[r²SCAN] Al2Au3Ag3 (P-62m): mean interband ε2 from 800 to 2500 nm = 44
[r2SCAN+rVV10] BeHg3Se4 (I-42m): field gradient Vzz (Be) = 0.00 ×10²¹ V/m², field gradient Vzz (Se) = -3.07 ×10²¹ V/m², field gradient's asymmetry (Se) = 0.49
[r²SCAN] Pd2NaB2 (Fddd): volume = 14.7 Å³ per atom
[r²SCAN] WMgYLiN4 (P21/c): theoretical band gap = 3.00 eV
[r²SCAN] Cu3ZnV4O14 (P1): magnetisation = 0.040 T
[r2SCAN+U] PtFeSbO6(10-10) (P-31c), terminated by PtO2 (out of PtSbO4) over SbO2 (out of PtSbO4) and Fe2O4: outer atoms move out from slab middle (O) = -0.13 Å, outer atoms move out from slab middle (Pt) = -0.20 Å
[PET-OMAD-S (machine-learned potential)] BaNiSe3 (P63/mmc): volume = 22.8 Å³ per atom
[r2SCAN and PBEsol+U] Cr4AlPdS8 (I-4m2): electronic permittivity = 12.3, ionic permittivity = 2.34, refractive index = 3.51, birefringence = 0.151, reflectance below the gap = 0.309, electronic polarisability = 47.0 Å³ per formula unit
[r²SCAN] Mg2Ge2SbP3 (C2): bulk modulus = 62 GPa
[r²SCAN] Magnéli phase V5O9(10-2): surface energy = 0.93 J/m²
[GGA-PBEsol] TiCoGe (P-62m): volume = 13.3 Å³ per atom
[r2SCAN+rVV10] mu-Fe6Ta7: largest atomic moment = 2.25 μB, magnetisation = 0.00 T, size of the spin polarisation at Fermi level = 0.00 %, lead of parallel spins over the best other order = -41 meV per magnetic atom